DFT results

[r²SCAN + spin-orbit coupling] CsLaIn2Br6 (R3, rhombohedral): SOC-induced valence-band spin splitting = 18 meV, valence-band spin-splitting coefficient α = 0.12 eV Å, energy separation of the spin-split conduction bands = 27 meV
[r²SCAN + spin-orbit coupling] (CH6N3)(BF4) (R3m, rhombohedral): SOC-induced valence-band spin splitting = 0.00 meV, energy separation of the spin-split conduction bands = 0.00 meV
[r²SCAN + spin-orbit coupling] C12H20O4 (P21, monoclinic): SOC-induced valence-band spin splitting = 0.00 meV, energy separation of the spin-split conduction bands = 0.00 meV
[r²SCAN + spin-orbit coupling] Cu2MgO4 (I41/amd, tetragonal): SOC-induced valence-band spin splitting = 0.00 meV, valence-band spin-splitting coefficient α = 0.00 eV Å, energy separation of the spin-split conduction bands = 0.00 meV, linear spin-splitting coefficient of the conduction band = 0.00 eV Å